DFT results

At the r²SCAN level, ZrMg₃O₅ (space group Pca2₁, orthorhombic) shows a volume of the conventional unit cell (Z = 8) of 757.4 Å³ and a volume per atom of 10.52 Å³.

According to rev-vdW-DF2, Cl (space group Cmce) has a volume of the conventional unit cell (8 atoms) of 204.5 Å³.

At the MACE-MPA-0 (machine-learned potential) level, TiHfSi₂O₈ (space group I4̄m2, tetragonal) shows a volume of the conventional unit cell of 252.4 Å³ and a number of formula units Z of 2.

At the r²SCAN level, Cs3Ag2I (space group P4/mmm) shows a volume of the conventional unit cell of 276.1 Å³ and a number of formula units Z of 1.

At the r²SCAN level, LiCoLa₂C (space group P4/mmm, tetragonal) shows a volume of the conventional unit cell of 105.5 Å³ and a number of formula units Z of 1.

At the r2SCAN+U level, Ti₁₁Ba₂O₂₄ (space group P1, triclinic) shows a volume of the conventional unit cell (37 atoms) of 452.1 Å³ and a volume per atom of 12.22 Å³.

According to r²SCAN, PtCuAgO₄ (space group C2/m, monoclinic) has a volume of the conventional unit cell (28 atoms) of 336.6 Å³.

According to r²SCAN, ZnGa2GeN4 (space group I-42m) has a volume of the conventional unit cell of 182.2 Å³ and a number of formula units Z of 2.